First-principles data

PdK2S2 (100) surface [Pbam], 10.2 Å thick film; EV93; surface electron affinity: 2.99 eV
rutile MgF2 (100) surface [P4_2/mnm], outermost layer F, subsurface Mg, from the bulk band edges; r²SCAN; surface electron affinity: 2.38 eV
Zn2CuCa2P3 (11-20) surface [P6_3/mmc], outermost layer Zn2CuCa2P3, subsurface Zn2CuCa2P3, from the bulk band edges; r²SCAN; surface electron affinity: 3.12 eV
Ga2Ca2O5 (110) surface [Ima2], outermost layer a half-occupied layer of Ga, subsurface CaO, from the bulk band edges; HSE; surface electron affinity: 2.24 eV
ordered W0.25Mo0.75SeS (0001) surface [P3m1], outermost layer Se, subsurface Mo, Se, Se, Mo, Se, S and W, from the bulk band edges; HSE; surface electron affinity: 4.54 eV
Zn3BeSeTe3 (010) surface [Cm], 10.3 Å thick film; PBEsol+D3(BJ); surface electron affinity: 3.49 eV
ordered Sn0.6Ge0.4S0.4Se1.6 [Cm], atomically thin sheet, 2 layers thick; HSE06+D3 (remark: doubtful); surface electron affinity: 5.40 eV
ordered Mg0.5Zn0.5SnAs2 (101) surface [I-4], outermost layer a half-occupied layer of As, subsurface Mg, from the bulk band edges; HSE; surface electron affinity: 3.72 eV
GdPS [Pnma], (001) surface, ending in S over S and Gd, from the bulk band edges; r²SCAN; surface electron affinity: 4.96 eV
TaMg2N3 (010) surface [Cmc2_1], outermost layer TaMg2N3, subsurface TaMg2N3, from the bulk band edges; HSE; surface electron affinity: 0.83 eV
SnCa2SrTe4 (10-1) surface [P2/m], outermost layer SrCaTe2, subsurface CaSnTe2, from the bulk band edges; r²SCAN+rVV10; surface electron affinity: 2.22 eV
VMgO3 (010) surface [Cmcm], 20.3 Å thick film; HSE12s; surface electron affinity: 3.07 eV
ScGe2TaO8 (100) surface [I-4m2], outermost layer O, subsurface O and ScGe2TaO4, from the bulk band edges; HSE; surface electron affinity: 3.33 eV
ramsdellite TiO2 [Pnma], (100) surface, 9.4 Å film; r²SCAN; surface electron affinity: 5.08 eV [experiment: TiO2 (phase not stated): surface electron affinity 3.9 eV]
AgSrP (11-20) surface [P6_3/mmc], 6.5 Å thick film; GGA-PBEsol; surface electron affinity: 3.93 eV
W2ZnLa2Ba2O12 (10-17) surface [R-3], outermost layer O, subsurface O, O and O, from the bulk band edges; r²SCAN; surface electron affinity: 2.95 eV